DFT results

DFT (r2SCAN) gives ZrNi2Si2 [P4/nmm] a reflectance at 450 nm of 47 %, a reflectance at 550 nm of 49 %, a reflectance at 633 nm of 49 % and a reflectance at 650 nm of 49 %.

DFT (r2SCAN) gives zirconium phosphate sulfate [Cc] an elastic stiffness C46 of -12.6 GPa.

DFT (r2SCAN) predicts that La3Pt8In [R3m] has a L* of 79, a CIELAB red-green coordinate a* of -2, a yellowness (b*) of 0.00 and a C* of 2.

DFT (r2SCAN) predicts that Ta4NiP [P4/mcc] has a total e–ph coupling constant of 0.49, a partial λ of the lowest three phonon branches relative to λ_tot of 14 %, a Tc of 1.2 K, an anisotropic Tc of 1.3 K, a critical temperature Tc estimated with McMillan's equation of 1.3 K and an Allen–Dynes Tc of 1.4 K.

PBEsol+DMFT predicts that iron incorporated on the aluminum sublattice (Fe_Al) in full-Heusler MnCo2Al (substituted fraction x = 1/8) has a max. long-lived d moment (PM state) of 3.243 μ_B and a largest unscreened (instantaneous) d-shell local moment of 3.464 μ_B.

DFT (r2SCAN) gives the (110) surface of SmAu2In [Fm-3m] (ending in SmAu2In over SmAu2In) a surface energy σ of 1.0 J m-2.

r2SCAN+rVV10 predicts that 1T'-MoTe2(001)/Pd(111) has a work of interfacial separation of 1.84 J m-2, a minimum distance across the interface d_min of 2.58 Å and a Φ(MoTe2) − Φ(Pd) of -0.564 eV.

r2SCAN+rVV10 with HSE06 band edges predicts that Pmn21 Te2SO7(010) on P42/mnm GeO2(100) has a VBO (Te2SO7 relative to GeO2) of -0.94 eV and a CBO (Te2SO7 relative to GeO2) of 0.13 eV.